Computed values

F6 Sn1 V1 Zn1 (space group #163) | r2SCAN+U | Curie temperature 0.90 K | T_MFA 1.1 K | θ_CW 1.1 K | magnon energy bandwidth 0.29 meV | spin-wave stiffness coefficient 1.5 meV Å² | exchange stiffness constant 0.01 pJ/m